{"compound": "InCuSr2", "space_group": "No. 38", "method": "r2SCAN", "field gradient Vzz (Cu) [×10²¹ V/m²]": -3.65, "field gradient's asymmetry (Cu)": 0.16, "quadrupole coupling size (Cu) [MHz]": 19.4, "highest NQR line (Cu) [MHz]": 9.76, "field gradient Vzz (In) [×10²¹ V/m²]": 2.82, "field gradient's asymmetry (In)": 0.11}
{"compound": "RuHfTa6", "space_group": "No. 47", "method": "MACE-MPA-0 (machine-learned potential)", "energy relative to the I4/mmm order [meV/atom]": -26.54}
{"compound": "ZnHg2CdS4", "space_group": "No. 8", "system": "-1.5% [100] uniaxial strain", "method": "LDA", "energy relative to the unstrained cell [meV/atom]": 1.169, "uniaxial stress, positive in tension [GPa]": -1.057}
{"compound": "Ta4Ti4Ba3O21", "space_group": "No. 15", "method": "r2SCAN", "elastic constant (C11) [GPa]": 290, "elastic constant (C12) [GPa]": 90.1, "elastic constant (C13) [GPa]": 91.8, "elastic constant (C22) [GPa]": 289, "elastic constant (C23) [GPa]": 96.8, "elastic constant (C33) [GPa]": 237}
{"compound": "Bi2PdHfO6", "space_group": "Ima2", "method": "r2SCAN+rVV10", "formation energy [eV/atom]": -1.87}
{"compound": "MnTl2Br4Cl", "space_group": "No. 123", "method": "r2SCAN+U+rVV10", "theoretical band gap with spin-orbit coupling [eV]": 0.00}
{"compound": "Sr2IrPtGa4", "space_group": "Amm2", "system": "-0.75% biaxial strain in the (001) plane", "method": "LDA", "theoretical band gap [eV]": 0.00}
{"compound": "Mo2Te3Se", "space_group": "No. 156", "system": "free holes", "method": "HSE06 with spin–orbit coupling", "Seebeck coefficient at 300 K (doping 1e+18 per cm³) [μV/K]": 579, "Seebeck coefficient at 300 K (doping 1e+19 per cm³) [μV/K]": 381, "Seebeck coefficient at 300 K (doping 1e+20 per cm³) [μV/K]": 187, "Seebeck coefficient at 300 K (doping 1e+21 per cm³) [μV/K]": 34}